First-principles data

* Mo6RhGa in Pm-3: PBEsol unit cell volume (Z = 1) 119.3 Å³
* rock-salt TaC in Fm-3m: PET-OMat-S (machine-learned potential) unit cell volume 89.77 Å³, number of formula units Z 4
* vacancy-ordered double perovskite Cs2ZrBr6 in Fm-3m: PBEsol+D3(BJ)-ATM cell volume 1161 Å³, number of formula units Z 4
* LaCuAuGe2 in F222: PET-OMat-S (machine-learned potential) unit cell volume 397.0 Å³, number of atoms in the cell 20
* La3Mg7Pt4 in C2/m: r2SCAN unit cell volume (Z = 2) 623.8 Å³, volume per atom 22.28 Å³
* Au2HfAl in Fm-3m: r2SCAN volume of the unit cell 284.0 Å³, number of formula units Z 4
* LiSrP in P63/mmc: r2SCAN unit cell volume (6 atoms) 133.3 Å³
* A15 Nb3Te: PET-OMAD-S (machine-learned potential) cell volume (Z = 2) 143.3 Å³, volume per atom 17.92 Å³
* Rb3NaAuICl2 in Pm: vdW-DF-cx unit-cell volume (8 atoms) 292.6 Å³
* ZrPdZn2 in Imm2: PBEsol cell volume 125.9 Å³, number of atoms in the cell 8, volume per atom 15.74 Å³
* CrSbO4 in I41md: r2SCAN cell volume V 259.2 Å³, number of atoms in the cell 24
* Zn2OTe in Pna21: r2SCAN+rVV10 unit cell volume 292.2 Å³, number of atoms in the cell 16
* NbWSe3Te in P3m1: rVV10 unit cell volume (Z = 1) 140.5 Å³
* Fr2Li3At5 in C2/m: r2SCAN+rVV10 cell volume V 839.6 Å³, number of formula units Z 2, volume per atom 41.98 Å³
* Cu3Au-type La3In: PET-OMat-S (machine-learned potential) cell volume V (4 atoms) 130.6 Å³, volume per atom 32.65 Å³
* δ-NbN: SCAN unit cell volume 85.51 Å³, number of formula units Z 4, volume per atom 10.69 Å³
* AlSc4N5 in R-3m: PET-OMAD-S (machine-learned potential) cell volume (hexagonal axes) 316.8 Å³, number of formula units Z 3
* BaIr2BAs in I4mm: r2SCAN-L volume of the unit cell (Z = 2) 195.5 Å³
* NdNiO3 in Pnma: r2SCAN cell volume 220.6 Å³, number of atoms in the cell 20
* ZrTiCoPd in P4mm: HSE06 volume of the conventional unit cell 61.68 Å³, number of atoms in the cell 4
* cubic GeTiO3: PBEsol unit cell volume (5 atoms) 56.62 Å³, volume per atom 11.32 Å³
* C24H28F10N2O6 in P-1: r2SCAN+rVV10 cell volume (70 atoms) 637.7 Å³
* CoRh4Ti5 in P4/mmm: PET-OMat-S (machine-learned potential) unit cell volume 146.5 Å³, number of formula units Z 1, volume per atom 14.65 Å³
* zinc-blende GaN in F-43m: GFN1-xTB (tight binding) unit cell volume 103.3 Å³, number of formula units Z 4
* antifluorite Mg2Sn: PET-OMat-S (machine-learned potential) conventional cell volume 315.2 Å³, number of atoms in the cell 12
* SrCa2SiCl2 in Immm: LDA conventional cell volume 300.8 Å³, number of formula units Z 2, volume per atom 25.07 Å³
* Cu2In2Te3S in C2: PBEsol volume of the unit cell 434.1 Å³, number of formula units Z 2
* NiAs-type CrTe: PBEsol unit cell volume 83.68 Å³, number of atoms in the cell 4
* Ag13Sb12O37 in R3: r2SCAN unit cell volume (hexagonal axes) 2507 Å³, number of formula units Z 3
* NaCuMgSnS4 in I-4: HSE06+D3 unit cell volume 355.2 Å³, number of atoms in the cell 16
* Zn3Hg3Se2Te4 in P3m1: Stillinger-Weber (force field) volume of the conventional unit cell (Z = 1) 343.9 Å³
* NbMoTe3I in C2/m: r2SCAN+rVV10 unit-cell volume 657.6 Å³, number of formula units Z 4, volume per atom 27.40 Å³